First-principles data

MgCdO2 (R3m), Li-on-Mg substitution by r2SCAN with HSE06 band edges (remark: further charges may be stable) → unpaired-electron count n_unp at a net charge of 0 1, unpaired-electron count n_unp at a net charge of -1 0.00
dolomite-type MgSn(BO3)2, Li-on-Mg substitution by r2SCAN with HSE06 band edges (remark: further charges may be stable) → unpaired-electron count n_unp at a net charge of 0 1, unpaired-electron count n_unp at a net charge of -1 0.00
alpha-Li3BO3, O interstitial by r2SCAN with HSE06 band edges (remark: further charges may be stable) → unpaired-electron count n_unp at a net charge of +1 1, unpaired-electron count n_unp at a net charge of 0 0.00, unpaired-electron count n_unp at a net charge of -2 0.00
Cu2CdGeTe2Se2 (C2), vanadium-on-Cu substitution by r2SCAN+rVV10 with HSE06 band edges (remark: further charges may be stable) → unpaired-electron count n_unp at a net charge of +2 2, unpaired-electron count n_unp at a net charge of +1 3
Ag2ZnSiTe4 (I-4), Co-on-Zn substitution by r2SCAN+rVV10 with HSE06 band edges → unpaired-electron count n_unp at a net charge of 0 3, unpaired-electron count n_unp at a net charge of -1 2
BaPr2Sc2O7 (P4_2/mnm), N-on-O substitution, on the 8j site with fractional coordinates 0.31, 0.31, 0.29 by r2SCAN with HSE06 band edges (remark: further charges may be stable) → unpaired-electron count n_unp at a net charge of +3 2, unpaired-electron count n_unp at a net charge of +2 1, unpaired-electron count n_unp at a net charge of +1 0.00, unpaired-electron count n_unp at a net charge of 0 1, unpaired-electron count n_unp at a net charge of -1 0.00
HgP2 (Pna2_1), P vacancy, site 4a: 0.01 0.73 0.15 by r2SCAN with HSE06 band edges (remark: further charges may be stable) → unpaired-electron count n_unp at a net charge of +1 0.00, unpaired-electron count n_unp at a net charge of 0 1, unpaired-electron count n_unp at a net charge of -1 0.00
IrP3O9 (P-1), N on O's site, site 2i at 0.48 0.17 0.23 by r2SCAN with HSE06 band edges (remark: further charges may be stable) → unpaired-electron count n_unp at a net charge of 0 1, unpaired-electron count n_unp at a net charge of -1 0.00
CuC2N3 (Cmcm), Zn-on-Cu substitution by r2SCAN+rVV10 with HSE06 band edges → unpaired-electron count n_unp at a net charge of +1 0.00, unpaired-electron count n_unp at a net charge of 0 1, unpaired-electron count n_unp at a net charge of -1 0.00
Ba3NF3 (P21/m), interstitial Ba by r2SCAN with HSE06 band edges → unpaired-electron count n_unp at a net charge of +2 0.00, unpaired-electron count n_unp at a net charge of +1 1, unpaired-electron count n_unp at a net charge of 0 2
Ga4TiO8 (C2/m), Ti on Ga's site, site 4i at 0.24 0 0.64 by r2SCAN with HSE06 band edges (remark: further charges may be stable) → unpaired-electron count n_unp at a net charge of +1 0.00, unpaired-electron count n_unp at a net charge of 0 1
V2O5 (C2/m), Cl-on-O substitution, Wyckoff site 4i, x = 0.15, y = 0, z = 0.48 by r2SCAN+rVV10 with HSE06 band edges (remark: further charges may be stable) → unpaired-electron count n_unp at a net charge of +1 0.00, unpaired-electron count n_unp at a net charge of 0 1
BeAl2SiN4 (I-42m), B-on-Si substitution by r2SCAN with HSE06 band edges (remark: further charges may be stable) → unpaired-electron count n_unp at a net charge of +2 1, unpaired-electron count n_unp at a net charge of 0 1, unpaired-electron count n_unp at a net charge of -1 0.00
ZrF4 (P21/c), interstitial Li by r2SCAN with HSE06 band edges (remark: further charges may be stable) → unpaired-electron count n_unp at a net charge of +1 0.00, unpaired-electron count n_unp at a net charge of 0 1
Lu2Sn2O7 (Fd-3m), Sn vacancy by r2SCAN with HSE06 band edges → unpaired-electron count n_unp at a net charge of -2 0.00, unpaired-electron count n_unp at a net charge of -3 1, unpaired-electron count n_unp at a net charge of -4 0.00
Bi5O7(NO3) (P2_1/c), Bi vacancy, 4e site (0.3, 0.56, 0.41) by r2SCAN with HSE06 band edges → unpaired-electron count n_unp at a net charge of +2 1, unpaired-electron count n_unp at a net charge of +1 2, unpaired-electron count n_unp at a net charge of 0 1, unpaired-electron count n_unp at a net charge of -1 0.00, unpaired-electron count n_unp at a net charge of -3 0.00
pseudowollastonite-type BaGeO3, K-on-Ba substitution, on the 4c site with fractional coordinates (0.25, 0.25, 0) by r2SCAN with HSE06 band edges (remark: further charges may be stable) → unpaired-electron count n_unp at a net charge of 0 1, unpaired-electron count n_unp at a net charge of -1 0.00
Cu2Ga2SeS3 (C2), Cu antisite on the Ga site by r2SCAN with HSE06 band edges (remark: further charges may be stable) → unpaired-electron count n_unp at a net charge of -1 1, unpaired-electron count n_unp at a net charge of -2 0.00
baryte (BaSO4), Na-on-Ba substitution by r2SCAN with HSE06 band edges (remark: further charges may be stable) → unpaired-electron count n_unp at a net charge of 0 1, unpaired-electron count n_unp at a net charge of -1 0.00
GaAl7N8 (Cm), Ga vacancy by r2SCAN with HSE06 band edges → unpaired-electron count n_unp at a net charge of -2 1, unpaired-electron count n_unp at a net charge of -3 0.00
K3NbSe4 (Pnma), N-on-Se substitution, on the 4c site with fractional coordinates (0.19, 0.25, 0.76) by r2SCAN+rVV10 with HSE06 band edges (remark: further charges may be stable) → unpaired-electron count n_unp at a net charge of 0 1, unpaired-electron count n_unp at a net charge of -1 0.00
Al2O3 (Pbcn), Si on Al's site by r2SCAN with HSE06 band edges → unpaired-electron count n_unp at a net charge of +1 0.00, unpaired-electron count n_unp at a net charge of 0 1, unpaired-electron count n_unp at a net charge of -1 0.00
diamond-cubic Ge (Fd-3m), interstitial W by r2SCAN with HSE06 band edges → unpaired-electron count n_unp at a net charge of +1 1, unpaired-electron count n_unp at a net charge of 0 0.00
BeCdSi2P4 (I-4), As on Si's site, site 2d at 0 0.5 0.75 by r2SCAN with HSE06 band edges → unpaired-electron count n_unp at a net charge of +1 0.00, unpaired-electron count n_unp at a net charge of 0 1, unpaired-electron count n_unp at a net charge of -1 0.00
Zn4Te3Se (P-43m), Te antisite on the Zn site by r2SCAN+rVV10 with HSE06 band edges → unpaired-electron count n_unp at a net charge of +2 0.00, unpaired-electron count n_unp at a net charge of +1 1, unpaired-electron count n_unp at a net charge of 0 0.00, unpaired-electron count n_unp at a net charge of -1 1, unpaired-electron count n_unp at a net charge of -2 0.00
BaSe2 (C2/c), S-on-Se substitution by r2SCAN+rVV10 with HSE06 band edges (remark: further charges may be stable) → unpaired-electron count n_unp at a net charge of +1 1, unpaired-electron count n_unp at a net charge of 0 0.00
La2MgNiO6 (R-3), Ca on La's site by r2SCAN with HSE06 band edges → unpaired-electron count n_unp at a net charge of +1 0.00, unpaired-electron count n_unp at a net charge of 0 1, unpaired-electron count n_unp at a net charge of -1 0.00
roquesite (CuInS2), Cu antisite on the In site by r2SCAN with HSE06 band edges → unpaired-electron count n_unp at a net charge of 0 2, unpaired-electron count n_unp at a net charge of -1 1
Y2O2Te (I4/mmm), N-on-Te substitution by r2SCAN with HSE06 band edges → unpaired-electron count n_unp at a net charge of +1 0.00, unpaired-electron count n_unp at a net charge of 0 1, unpaired-electron count n_unp at a net charge of -1 0.00
ZnAs2O4 (P21/c), Al on Zn's site by r2SCAN+rVV10 with HSE06 band edges → unpaired-electron count n_unp at a net charge of +1 0.00, unpaired-electron count n_unp at a net charge of 0 1, unpaired-electron count n_unp at a net charge of -1 0.00
Ag3TaS4 (P-43m), Ag on Ta's site by r2SCAN+rVV10 with HSE06 band edges (remark: further charges may be stable) → unpaired-electron count n_unp at a net charge of +1 3, unpaired-electron count n_unp at a net charge of 0 2, unpaired-electron count n_unp at a net charge of -1 3, unpaired-electron count n_unp at a net charge of -2 2, unpaired-electron count n_unp at a net charge of -3 1
chalcopyrite AgGaSe2 (I-42d), Ga vacancy by r2SCAN+rVV10 with HSE06 band edges (remark: further charges may be stable) → unpaired-electron count n_unp at a net charge of +2 1, unpaired-electron count n_unp at a net charge of -1 0.00, unpaired-electron count n_unp at a net charge of -2 1, unpaired-electron count n_unp at a net charge of -3 0.00